Simulation summary

crystal & space group & method & result \\
\hline
La2ZnMnO6 & P21/c & r2SCAN+U & mean on site force constant (La) 175 N/m; mean on site force constant (Zn) 156 N/m; mean on site force constant (Mn) 453 N/m; mean on site force constant (O) 168 N/m \\
Ti5AlSb2 & I4/mcm & r²SCAN & mean on site force constant (Ti) 135 N/m; mean on site force constant (Al) 166 N/m; mean on site force constant (Sb) 176 N/m \\
BaCa2RhO5 & Immm & r²SCAN & mean on site force constant (Ba) 87 N/m; mean on site force constant (Ca) 131 N/m; mean on site force constant (Rh) 559 N/m; mean on site force constant (O) 159 N/m \\
MnRb4Br6 & R-3c, rhombohedral & r2SCAN+U+rVV10 & mean on site force constant (Rb) 30 N/m; mean on site force constant (Mn) 64 N/m; mean on site force constant (Br) 41 N/m \\
Fe2UGe2 & I4/mmm, tetragonal & r²SCAN & mean on site force constant (U) 123 N/m; mean on site force constant (Fe) 114 N/m; mean on site force constant (Ge) 171 N/m \\
Cu3SbSe4 & P-43m & r²SCAN & mean on site force constant (Cu) 69 N/m; mean on site force constant (Sb) 144 N/m; mean on site force constant (Se) 112 N/m \\
ScCu2O4 & I41/a, tetragonal & r²SCAN & mean on site force constant (Cu) 334 N/m; mean on site force constant (Sc) 169 N/m; mean on site force constant (O) 214 N/m \\
CrSbS3 & Pnma, orthorhombic & r2SCAN+rVV10 & mean on site force constant (Cr) 188 N/m; mean on site force constant (Sb) 122 N/m; mean on site force constant (S) 131 N/m \\
Pd2Ca3 & R-3, rhombohedral & r²SCAN & mean on site force constant (Ca) 58 N/m; mean on site force constant (Pd) 47 N/m \\
Mn7F16 & R-3, rhombohedral & r2SCAN+U & mean on site force constant (Mn) 215 N/m; mean on site force constant (F) 99 N/m \\
CuBa2O2F2 & I4/mmm, tetragonal & r²SCAN & mean on site force constant (Ba) 113 N/m; mean on site force constant (Cu) 210 N/m; mean on site force constant (O) 134 N/m; mean on site force constant (F) 37 N/m \\
FeBaF4 & Cmc21, orthorhombic & r2SCAN+U & mean on site force constant (Ba) 102 N/m; mean on site force constant (Fe) 196 N/m; mean on site force constant (F) 81 N/m \\